[r²SCAN] monoclinic Ag2SiF6 (#12): mean Bader atomic volume of silver = 18.4 Å³, mean Bader atomic volume of silicon = 2.3 Å³, mean Bader atomic volume of fluorine = 12.7 Å³
[MACE-MPA-0 (machine-learned potential)] BaSr2SnC (P4/mmm) (remark: doubtful: it relaxed to a cell whose proportions differ from the given one's by over 8%): G_VRH = 16.84 GPa, isotropic Young's modulus in the Voigt–Reuss–Hill (VRH) scheme = 41.20 GPa, C11 = 50.55 GPa, C12 = 13.07 GPa, C13 = 11.58 GPa, C33 = 49.86 GPa
[r²SCAN+rVV10] triclinic C9H6EuN3O7 (#2): total magnetic moment per atom = 0.23 μ_B/atom
[r²SCAN] CsCd2GaSe4 (I-42m): volumetric mass density = 5.200 g/cm3, mean NN distance = 2.608 Å, lattice parameter a = 7.102 Å, lattice parameter c = 9.413 Å, average distance from the Cd site to its 2 nearest neighbors = 2.743 Å
[HSE] tetragonal LiLuH4 (#88): electron band mass = 0.49 m₀
[r²SCAN] cubic La4Ge3 (#220): single-axis rms displacement u_rms (La, 298 K) = 0.098 Å, single-axis rms displacement u_rms (Ge, 298 K) = 0.102 Å
[r²SCAN] U2W3Si4 (P21/c), (010) surface, ending in UW over Si: displacement of surface tungsten atoms away from the middle of the slab = -0.36 Å, displacement of surface uranium atoms away from the middle of the slab = 0.16 Å
[r²SCAN+rVV10] F-43m Li2AgSb(110) on F-43m InSb(110): W_sep = 1.12 J/m^2, minimum distance across the interface d_min = 2.83 Å, interface dipole = 0.0456 eV
[r²SCAN] orthorhombic LaSc2O4 (#63): E_form = -3.60 eV per atom
[r²SCAN+rVV10] orthorhombic K2AgAu2 (#44): spectral width of the hyperbolic region = 1.22 eV, CIELAB chroma C*ab = 2, CIE L* = 75, color coordinate a* = -2, CIELAB b* = 0.0, lowest plasma energy ħω_p over all polarisations = 2.72 eV
[r²SCAN] Ba6Ni3O11 (Immm), (001) surface: work function Φ = 2.77 eV
[r²SCAN] monoclinic Pd5Zn2 (#15): principal EFG component Vzz at the Zn site = 0.86 ×10²¹ V/m², zinc electric field gradient (EFG) asymmetry parameter = 0.92, absolute value of the nuclear quadrupole coupling constant of zinc = 2.53 MHz, highest-frequency Zn NQR line = 0.677 MHz